Calculated properties

According to HSE06+D3(BJ), Se2 Te1 (space group R-3m) (remark: doubtful: it includes the strain energy of another functional's geometry) has an energy difference ΔE with respect to the C2 phase of 57.28 meV/atom.